[r²SCAN] inverse spinel Al₂MgO₄ (space group P4₁22, tetragonal): shear modulus G = 132 GPa, Young's modulus = 328 GPa; vs lab value: Al2MgO4 (Fd-3m): Young's modulus = 273 GPa (ceramic); Al2MgO4 (spinel, Fd-3m): shear modulus = 108.5 GPa (298 K)
[r²SCAN] calcium platinum tin oxide (Ca₂PtSnO₆) (space group P2₁/c, monoclinic): single-crystal elastic constant C46 = -4.4 GPa
[r²SCAN] Na₃SeF (space group Pm3̄m, cubic): E_f = -1.9 eV atom⁻¹
[DD-RSH-CAM] KH₃Se₂O₈ (space group P2₁/c, monoclinic), native hydrogen interstitial: (+/-) level relative to the valence band maximum = 5.13 eV, (+/-) level's depth below the conduction band minimum = 4.21 eV
[HSE] yttrium aluminum oxide (Y₃AlO₆) (space group Cmc2₁, orthorhombic), fluorine substituting for oxygen, Wyckoff site 8b, x = 0.16, y = 0.02, z = 0.27: (+/0) level relative to the valence band maximum = 5.41 eV, (+/0) level's depth below the conduction band minimum = 0.67 eV
[r2SCAN+rVV10] Sn₃SeS₂ (013) surface (space group Pnma, orthorhombic): surface energy per unit area = 0.4 J m⁻²
[r2SCAN+U] Fe₂Mo₂O₇(SeO₃)₂·H₂O (space group C2/c, monoclinic): electric field gradient Vzz at H = 3.45 ×10²¹ V/m², asymmetry parameter of the electric field gradient at H = 0.10, H quadrupolar coupling magnitude = 0.239 MHz, highest NQR transition frequency for H = 0.185 MHz, electric field gradient Vzz at Se = -35.1 ×10²¹ V/m², asymmetry parameter of the electric field gradient at Se = 0.06
[r²SCAN] ScS₀.₅P₀.₅ (space group Fm3̄m, cubic), random mixed crystal: energy of mixing = -59.4 meV per atom, Ω (regular solution model) = -0.475 eV per shared site, density = 3.48 g cm⁻³, (V − V_Vegard)/V_Vegard = 0.2 %
[r²SCAN] SrRh intermetallic (space group Cmcm, orthorhombic): bare conduction-electron plasma energy Ep = 3.25 eV, minimum Drude plasma frequency over polarization directions = 2.49 eV, energy of the lowest plasmon mode = 6.76 eV, solar absorptance of an opaque sample = 54 %, light transmittance τv of a 10 nm layer = 27 %, width of the photon-energy range with hyperbolic dispersion = 0.00 eV
[LDA+U] rubidium magnesium manganese fluoride (Rb₂MgMnF₆) (space group P4/mmm, tetragonal), (001)-plane biaxial strain: +1.5%, cell clamped out of plane (remark: not the ground state): magnetic moment per atom = 0.5 μ_B/atom
[r²SCAN] yttrium iron rhodium boride (Y₂Fe₄RhB₄) (space group Fmmm, orthorhombic): magnetic moment per atom = 0.0 μ_B/atom
[r2SCAN+rVV10] ordered Sr₃As₀.₅P₁.₅ (space group P2₁/c, monoclinic): mean Bader basin volume V_Bader of Sr = 22.9 Å^3, mean Bader basin volume V_Bader of As = 49.3 Å^3, mean Bader basin volume V_Bader of P = 49.6 Å^3